## C18H14BrN (P1)
r2SCAN+rVV10 results
unit cell volume (68 atoms): 704.5 Å³

## MgHgSi2Sb4 (I-4)
WC results
cell volume: 485.3 Å³
number of atoms in the cell: 16

## GdCoAgB2 (I-4m2)
PBEsol results
unit cell volume: 125.2 Å³
number of atoms in the cell: 10

## Ga4SbAs3 (P3m1)
GFN1-xTB (tight binding) results
conventional cell volume: 202.4 Å³
number of formula units Z: 1
volume per atom: 25.30 Å³